Simulation summary

At the PET-OMAD-S+D3(BJ) (machine-learned potential) level, Sc2InAlN4 [Cmmm] shows a volume of the unit cell of 169.1 Å³ and a number of formula units Z of 2.
At the WC level, MgLaNi2Sb2 [P-3m1] shows a unit cell volume (6 atoms) of 120.0 Å³ and a volume per atom of 20.00 Å³.
According to r²SCAN, ZrNbGa4 [C2/m, No. 12] has a unit cell volume (Z = 4) of 404.6 Å³.
According to r²SCAN+D3(BJ), Zr2PdGa [P4/mmm] has a volume of the conventional unit cell (4 atoms) of 72.08 Å³ and a volume per atom of 18.02 Å³.
At the r²SCAN+rVV10 level, bcc Ba shows a conventional cell volume (2 atoms) of 125.5 Å³ and a volume per atom of 62.74 Å³.
At the r²SCAN-L level, Rb2NaLiS2 [P-4m2, No. 115] shows a conventional cell volume of 152.6 Å³ and a number of atoms in the cell of 6.
According to r²SCAN, Cd2Sn2Sb3N [C2, No. 5] has a unit cell volume (Z = 2) of 460.2 Å³.
According to PBEsol, alpha-ThSi2-type LaSi2 [I4_1/amd, No. 141] has a unit cell volume (Z = 4) of 252.1 Å³.
According to r²SCAN+rVV10, Li2Sr5Ca10Si4S18 [R-3m, No. 166] has a cell volume V (hexagonal axes) of 2718 Å³ and a number of formula units Z of 3.
At the r²SCAN level, MgCu2ZrTe4 [I-42m, No. 121] shows a unit cell volume of 481.3 Å³, a number of atoms in the cell of 16 and a volume per atom of 30.08 Å³.
At the HSE06 level, Sr2LuTaO6 [R-3, No. 148] shows a cell volume V (hexagonal axes, 30 atoms) of 415.2 Å³.
At the r²SCAN level, Na5LiB6O12 [C2, No. 5] shows a cell volume V (Z = 2) of 396.0 Å³.